Ti6GaSi [P-6m2] by GGA-PBEsol -> cell volume V (Z = 1) 123.1 Å³, volume per atom 15.39 Å³
GaB2N2P [P3m1] by GGA-PBEsol -> volume of the unit cell 58.09 Å³, number of formula units Z 1, volume per atom 9.681 Å³
SrPd4P2 [P42/mnm] by r²SCAN -> unit-cell volume 234.6 Å³, number of atoms in the cell 14, volume per atom 16.76 Å³
Hf2InN3 [Immm] by GGA-PBEsol -> unit-cell volume (12 atoms) 142.4 Å³
KMgPO4 [P21/c] by r²SCAN -> cell volume (56 atoms) 826.0 Å³
lonsdaleite (C) [P63/mmc] by TPSS -> unit cell volume 22.84 Å³, number of atoms in the cell 4
ScCdGaC2 [P-4m2] by MACE-MPA-0 (machine-learned potential) -> unit-cell volume 79.39 Å³, number of atoms in the cell 5
LiSH [P4/nmm] by r²SCAN+rVV10 -> unit cell volume (6 atoms) 96.30 Å³
MgCu2TiTe4 [Amm2] by r²SCAN -> unit cell volume (Z = 2) 461.1 Å³
Zn4NiCuGa2 [P4/mmm] by GGA-PBEsol -> volume of the conventional unit cell (8 atoms) 109.8 Å³, volume per atom 13.72 Å³
Cs7AuC58 [P2/m] by GGA-PBEsol -> unit cell volume (66 atoms) 929.3 Å³, volume per atom 14.08 Å³
CsSe4S5 [P-1] by GGA-PBEsol -> cell volume (20 atoms) 540.0 Å³, volume per atom 27.00 Å³
KScCl3 [P63/mmc] by r²SCAN+rVV10 -> volume of the conventional unit cell (Z = 2) 254.6 Å³
HfZrS2Te2 [P-3m1] by vdW-DF -> unit-cell volume 172.6 Å³, number of formula units Z 1
Co3Ni2Pt [Cmmm] by r²SCAN -> unit-cell volume (Z = 2) 139.0 Å³
Tl2Ag2ThTe4 [C2/m] by r²SCAN+rVV10 -> unit cell volume (Z = 2) 567.0 Å³
ScAgGa [Cmcm] by HISS -> volume of the conventional unit cell 222.9 Å³, number of formula units Z 4, volume per atom 18.58 Å³
Ba2CuO2Br [R-3m] by GGA-PBE -> volume of the conventional unit cell (hexagonal axes) 479.5 Å³, number of atoms in the cell 18, volume per atom 26.64 Å³
CsRbAgSb [P21/m] by r²SCAN -> unit cell volume (Z = 2) 321.9 Å³
InBiO2 [R-3m] by GGA-PBEsol -> conventional cell volume (hexagonal axes, 12 atoms) 200.0 Å³
CoSn2O5 [Cmcm] by r²SCAN+U -> unit-cell volume (Z = 4) 417.9 Å³
Mg2Cd2HgTe5 [Imm2] by HSE -> cell volume V 693.8 Å³, number of atoms in the cell 20
CsRbTe [F-43m] by PET-MAD-S 1.6 (machine-learned potential) -> unit-cell volume 669.2 Å³, number of formula units Z 4
IrSe2 [P42/mnm] by GGA-PBEsol -> conventional cell volume (6 atoms) 122.2 Å³, volume per atom 20.37 Å³